{"compound": "rhombohedral YV6Sn4", "space_group": "R-3m, rhombohedral", "method": "DFT-r2SCAN", "field gradient Vzz (Y) [×10²¹ V/m²]": -4.18, "field gradient's asymmetry (Y)": 0.02, "field gradient Vzz (V) [×10²¹ V/m²]": -4.55, "field gradient's asymmetry (V)": 0.52, "quadrupole coupling size (V) [MHz]": 5.72, "highest NQR line (V) [MHz]": 1.19}
{"compound": "rock-salt zirconium nitride", "space_group": "Fm-3m, cubic", "method": "DFT-r2SCAN", "strongest Raman line efficiency [×10⁻⁹ per cm per sr]": 0, "total Raman efficiency [×10⁻⁹ per cm per sr]": 0}
{"compound": "cubic tellurium (Te)", "space_group": "Pm-3m, cubic", "method": "r²SCAN+rVV10", "energy of formation [eV/atom]": 0.06, "experiment": "Te (amorphous): formation enthalpy = 2.7 kcal/mol (298 K)"}
{"compound": "AuAlS2", "space_group": "Ibam", "method": "r²SCAN+rVV10", "hole mass (along c) [m_e]": 0.15, "hole mass (along b) [m_e]": 0.64, "hole mass (along a) [m_e]": 0.76}
{"compound": "triclinic Li4H16PN3C4O12", "space_group": "P1, triclinic", "method": "rVV10", "remark": "doubtful: it relaxed to a cell whose proportions differ from the given one's by over 8%", "mean electron mass [m_e]": 3.70}
{"compound": "Rb4MnBr7", "space_group": "C2/m", "method": "r²SCAN+U+rVV10 shifted to the HSE06 gap", "calculated onset above band gap [eV]": 0.04, "onset of direct absorption at 10 per μm [eV]": 1.55, "direct absorption at 589 nm [per μm]": 2.7, "efficiency of an ideal solar cell 0.5 μm thick by direct absorption [%]": 30.2}
{"compound": "alpha-magnesium silver antimonide", "system": "substitutional Te impurity at the Sb site, in the growth limit that most favours this defect", "method": "r²SCAN with HSE06 band edges", "remark": "further charges may be stable", "formation energy with Fermi level at valence band top (charge +1) [eV]": 0.78, "formation energy with Fermi level at valence band top (charge 0) [eV]": 1.07}
{"compound": "triclinic Sr2CaGa2P4", "space_group": "P1, triclinic", "system": "+1.5% uniaxial deformation along [100]", "method": "DFT-PBEsol", "mean electron mass [m_e]": 0.39}
{"compound": "P63/mcm Y5Si3(10-10) on Fm-3m HgPo(110)", "method": "r²SCAN+rVV10", "work of separation [J/m²]": 2.40, "shortest distance across [Å]": 2.87, "contact potential [eV]": -1.25}
{"compound": "orthorhombic Ag6Zn4Al", "space_group": "Cmcm, orthorhombic", "method": "DFT-r2SCAN", "interband ε2 (3 eV)": 6.5, "interband ε2 (5 eV)": 3.2}
{"compound": "tetragonal Ba2Pt4AgZn3", "space_group": "P-4m2, tetragonal", "method": "DFT-r2SCAN", "colour CIELAB (L*)": 76, "colour CIELAB (a*)": 2, "colour CIELAB (b*)": 5, "colour CIELAB (C*)": 5}
{"compound": "monoclinic Cs3USe4", "space_group": "P2/c, monoclinic", "method": "r²SCAN+rVV10 shifted to the HSE06 gap", "refractive index at long wavelengths": 2.22, "electronic permittivity": 4.94, "refractive index at 589 nm": 2.56, "birefringence at long wavelengths": 0.112, "birefringence at 589 nm": 0.291, "onset of direct absorption at 1 per μm [eV]": 2.15}
{"compound": "Pd5Zn2In", "space_group": "I4/mmm", "method": "DFT-r2SCAN", "colour CIELAB (L*)": 83, "colour CIELAB (a*)": -1, "colour CIELAB (b*)": 7, "colour CIELAB (C*)": 7}
{"compound": "kesterite Cu2BeSnSe4", "system": "substitutional Sb impurity at the Sn site", "method": "r²SCAN with HSE06 band edges", "zero phonon line (hole capture at charge 0) [eV]": 0.64, "relaxation energy (hole capture at charge 0) [eV]": 0.10, "emission peak if radiative (hole capture at charge 0) [eV]": 0.55, "emission width at 300 K (hole capture at charge 0) [eV]": 0.17}
{"compound": "orthorhombic FrCeCuTe3", "space_group": "Cmcm, orthorhombic", "method": "r²SCAN+rVV10", "energy above hull [meV/atom]": 0.0, "density [g/cm³]": 6.26, "formation energy with spin-orbit coupling [eV/atom]": -1.137}
{"compound": "monoclinic Mg2ScUN4", "space_group": "P2/m, monoclinic", "method": "DFT-r2SCAN", "energy of formation [eV/atom]": -1.52}